Within r²SCAN, lithium rhenium selenide (Li₂ReSe₃) [R3̄c] is found to have a volume of the unit cell (hexagonal axes, 36 atoms) of 613.7 Å³ and a volume per atom of 17.05 Å³.